Calculations on Nd2CoAl6 (Fm-3m) with DFT-PBE (remark: 4f moments left out) yield a magnetic moment of 0.00 μ_B/atom.

With DFT (r2SCAN), we obtain for LaMn2Ni3 (P6/mmm) a magnetic moment of 1.41 μ_B/atom.

Calculations on BaZnH4 (F-43m) with DFT (r2SCAN) yield a magnetic moment of 0.00 μ_B/atom.

Calculations on SrGaSnH (P3m1) with DFT (r2SCAN) yield a magnetic moment of 0.00 μ_B/atom.

Calculations on CaMnO4 (I41/a) with DFT (r2SCAN) yield a magnetic moment of 0.17 μ_B/atom.

Calculations on Y3MnAu5 (R-3) with DFT (r2SCAN) (remark: the magnetic order is undecided) yield a magnetic moment of 0.00 μ_B/atom.

Calculations on BaMg2MoO6 (P-1) with DFT (r2SCAN) yield a magnetic moment of 0.00 μ_B/atom.

With r²SCAN+rVV10, we obtain for trigonal potassium germanium fluoride a magnetic moment of 0.00 μ_B/atom.

As measured, LaTiO3 (phase not stated) has a saturation moment per atom of 0.0014 μB (4.2 K, weak ferromagnet). Calculations on cubic lanthanum titanium trioxide (Pm-3m) with DFT (r2SCAN) yield a magnetic moment of 0.00 μ_B/atom.

With HSEsol, we obtain for Li2HgCl4 (I-4) a magnetic moment of 0.00 μ_B/atom.

Calculations on YCuSe2 (P3m1) with DFT (r2SCAN) yield a magnetic moment of 0.00 μ_B/atom.

With hybrid DFT (HSE06), we obtain for In2O2(CO3) (Cmcm) a magnetic moment of 0.00 μ_B/atom.

With r²SCAN+rVV10, we obtain for CaNiSi (Pnma) a magnetic moment of 0.00 μ_B/atom.

Calculations on LaMn3N (Pm-3m) with DFT (r2SCAN) yield a magnetic moment of 1.83 μ_B/atom.

Calculations on Rb2KSbCl6 (Fm-3m) with r²SCAN+rVV10 yield a magnetic moment of 0.00 μ_B/atom.

Calculations on NaPdPt (Cmcm) with DFT (r2SCAN) yield a magnetic moment of 0.00 μ_B/atom.